First-principles data

| compound | space group | case | method | remark | result |
|---|---|---|---|---|---|
| ZrPuSr₂N₄ | P2/m | - | r²SCAN | - | shortest Zr–N bond length 2.28 Å; shortest Pu–N bond length 2.36 Å; shortest Sr–N bond length 2.64 Å |
| WV₂Br₁₂ | C2/m | - | r²SCAN+U+rVV10 | - | band gap pressure coefficient -76.1 meV/GPa; computed volumetric deformation potential of the energy gap 1.28 eV; computed hydrostatic deformation potential of the lowest direct gap (dE/d ln V) 1.38 eV; relative change in magnetic moment per unit volumetric strain, (dM/M)/(dV/V) 0.05; inverse volume compressibility 16.8 GPa |
| YSb₃S₆ | P2₁/m | holes | r²SCAN + SOC | The undoped crystal's own electrons and holes change the coefficient by 10 μV/K or more up to 10¹⁸ per cm³ at 900 K, and the second set's often at heavier doping and lower temperature too. Those values hang on the gap, and on giving electrons and holes the same relaxation time. r2SCAN usually makes a gap too narrow. HSE06 gives these bands a gap of 1.49 eV | maximum S²σ/τ at 300 K 5.9 ×10¹⁰ W/(m K² s); maximum S²σ/τ at 600 K 10 ×10¹⁰ W/(m K² s); maximum S²σ/τ at 900 K 13 ×10¹⁰ W/(m K² s) |
| α-quartz SiO₂ | - | F_{O}-V_{Si} | r²SCAN | - | E(0/+) - E_VBM 1.75 eV; E(-/0) - E_VBM 2.80 eV; E(2-/-) - E_VBM 3.56 eV |